Computed values

| Formula | Symmetry | Case | Theory | Remark | Seebeck coefficient at 900 K (doping 1e+18 per cm³) [μV/K] | Seebeck coefficient at 900 K (doping 1e+19 per cm³) [μV/K] | Seebeck coefficient at 900 K (doping 1e+20 per cm³) [μV/K] | Seebeck coefficient at 900 K (doping 1e+21 per cm³) [μV/K] |
|---|---|---|---|---|---|---|---|---|
| Ba3Mg2Sb4 | C2/m | valence-band holes | HSE06+SOC | - | -24 | -18 | 32 | 43 |
| ScCuSi | P-62m | conduction-band electrons | r2SCAN+SOC | The undoped crystal's own electrons and holes change the coefficient by 10 μV/K or more up to 10²¹ per cm³ at 300 K, up to 10²¹ at 600 K and up to 10²¹ at 900 K, and the second set's often at heavier doping and lower temperature too. Those values hang on the overlap, and on giving electrons and holes the same relaxation time. r2SCAN can close a real gap. HSE06 gives these bands no gap | -4 | -4 | -5 | -8 |